{"compound": "SnY₂C", "space_group": "R3̄m, rhombohedral", "method": "r²SCAN", "occupation n_4d per Y atom": 1.9, "occupation n_5s per Sn atom": 1.5, "occupied Sn 5s band center relative to the Fermi level [eV]": -6.96, "occupation n_5p per Sn atom": 2.8, "occupied Sn 5p band center relative to the Fermi level [eV]": -1.83, "occupation n_2p per C atom": 3.4}
{"compound": "CsBC3ClF9", "space_group": "P213", "method": "r²SCAN", "occupation n_3p per Cl atom": 5.3, "occupied Cl 3p band centre relative to the VBM [eV]": -1.00, "occupation n_2p per F atom": 5.4, "occupied F 2p band centre relative to the VBM [eV]": -4.27}
{"compound": "C₂₂H₂₈Cl₆O₉", "space_group": "R3m, rhombohedral", "method": "r²SCAN+rVV10", "occupation n_2p per C atom": 2.6, "occupied C 2p band centre relative to the VBM [eV]": -5.16, "occupation n_1s per H atom": 0.6, "occupied H 1s band centre relative to the VBM [eV]": -5.91, "occupation n_2p per O atom": 4.7, "occupied O 2p band centre relative to the VBM [eV]": -3.97}
{"compound": "GaRu₅W₂B₂", "space_group": "P4/mbm, tetragonal", "method": "r²SCAN", "occupation n_5d per W atom": 4.6, "occupied W 5d band center relative to the Fermi level [eV]": -3.25, "occupation n_4d per Ru atom": 7.3, "occupied Ru 4d band center relative to the Fermi level [eV]": -3.38, "occupation n_4s per Ga atom": 1.0, "occupied Ga 4s band center relative to the Fermi level [eV]": -7.91}
{"compound": "GaAgP₂Se₆", "space_group": "P3̄1c, trigonal", "method": "r²SCAN+rVV10", "occupation n_4p per Se atom": 4.4, "occupied Se 4p band centre relative to the VBM [eV]": -2.92}
{"compound": "KCu7CdO2(SeO3)2Cl9", "space_group": "P63/mmc", "method": "r²SCAN+U", "occupation n_3p per K atom": 6.0, "occupied K 3p band centre relative to the VBM [eV]": -11.66, "occupation n_3d per Cu atom": 9.2, "occupied Cu 3d band centre relative to the VBM [eV]": -3.50, "occupation n_4d per Cd atom": 10, "occupied Cd 4d band centre relative to the VBM [eV]": -6.71}
{"compound": "La6HfO12", "space_group": "R-3", "method": "r²SCAN", "occupation n_2p per O atom": 4.7, "occupied O 2p band center relative to the Fermi level [eV]": -1.42}
{"compound": "Y2CuAu3Si4", "space_group": "P-4m2", "method": "r²SCAN", "occupation n_3p per Si atom": 3.1, "occupied Si 3p band center relative to the Fermi level [eV]": -4.10}
{"compound": "Zn₂GeSiAs₄", "space_group": "I4̄2m, tetragonal", "method": "r²SCAN", "occupation n_3d per Zn atom": 10, "occupied Zn 3d band centre relative to the VBM [eV]": -7.18, "occupation n_4s per Ge atom": 1.4, "occupied Ge 4s band centre relative to the VBM [eV]": -9.67, "occupation n_4p per Ge atom": 2.4, "occupation n_3p per Si atom": 2.4}
{"compound": "Ir₆RhTi₅", "space_group": "Immm, orthorhombic", "method": "r²SCAN", "occupation n_3d per Ti atom": 2.8, "occupied Ti 3d band center relative to the Fermi level [eV]": -3.08, "occupation n_4d per Rh atom": 8.2, "occupied Rh 4d band center relative to the Fermi level [eV]": -3.08, "occupation n_5d per Ir atom": 8.0, "occupied Ir 5d band center relative to the Fermi level [eV]": -3.58}
{"compound": "Sr2IrIn3", "space_group": "P63/mmc", "method": "r²SCAN", "occupation n_5d per Ir atom": 8.3, "occupied Ir 5d band center relative to the Fermi level [eV]": -1.90, "occupation n_5s per In atom": 1.2, "occupied In 5s band center relative to the Fermi level [eV]": -5.59, "occupation n_5p per In atom": 2.5, "occupied In 5p band center relative to the Fermi level [eV]": -2.48}
{"compound": "Ba4LuSbO8", "space_group": "Cmmm", "method": "r²SCAN", "occupation n_5s per Sb atom": 0.7, "occupied Sb 5s band centre relative to the VBM [eV]": -7.96, "occupation n_5p per Sb atom": 1.1, "occupied Sb 5p band centre relative to the VBM [eV]": -4.70, "occupation n_2p per O atom": 5.2, "occupied O 2p band centre relative to the VBM [eV]": -1.96}
{"compound": "Fe₂YBa₃O₉", "space_group": "P3m1, trigonal", "method": "r²SCAN+U", "occupation n_5p per Ba atom": 5.9, "occupied Ba 5p band centre relative to the VBM [eV]": -11.38, "occupation n_4d per Y atom": 1.4, "occupied Y 4d band centre relative to the VBM [eV]": -3.25, "occupation n_3d per Fe atom": 5.6, "occupied Fe 3d band centre relative to the VBM [eV]": -5.85}
{"compound": "CoFe₅", "space_group": "C2/m, monoclinic", "method": "r²SCAN", "occupation n_3d per Fe atom": 6.8, "occupied Fe 3d band center relative to the Fermi level [eV]": -2.42, "occupation n_3d per Co atom": 7.8, "occupied Co 3d band center relative to the Fermi level [eV]": -2.51}
{"compound": "Mn₃GeS₇", "space_group": "P1, triclinic", "method": "r²SCAN+rVV10", "occupation n_3d per Mn atom": 5.3, "occupied Mn 3d band centre relative to the VBM [eV]": -3.32, "occupation n_4s per Ge atom": 1.2, "occupied Ge 4s band centre relative to the VBM [eV]": -10.12, "occupation n_4p per Ge atom": 2.2, "occupation n_3p per S atom": 4.6}
{"compound": "NpCs₂I₂Br₄", "space_group": "I4/mmm, tetragonal", "method": "r²SCAN+U", "occupation n_5p per Cs atom": 6.0, "occupied Cs 5p band centre relative to the VBM [eV]": -7.09, "occupation n_6d per Np atom": 2.3, "occupation n_5f per Np atom": 3.9, "occupied Np 5f band centre relative to the VBM [eV]": -1.08, "occupation n_5p per I atom": 5.4}